r2SCAN+rVV10 run on Zn2GaF8 [P-1] (remark: The free layer's work function lies outside the usual range, so it may be wrong) finished: net magnetic moment of the monolayer = 1 μB per formula unit, single-layer thickness (outermost atoms, center to center) = 3.24 angstrom, layer-to-layer distance in the crystal = 4.35 angstrom, closest interlayer contact distance = 2.80 angstrom
r2SCAN+rVV10 run on Zr3NbSe8 [R-3m, no. 166] finished: net magnetic moment of the monolayer = 0.99 μB per formula unit, single-layer thickness (outermost atoms, center to center) = 3.20 angstrom, single-layer strain on separation from the parent crystal = 0.0 %, layer-to-layer distance in the crystal = 6.34 angstrom, closest interlayer contact distance = 3.79 angstrom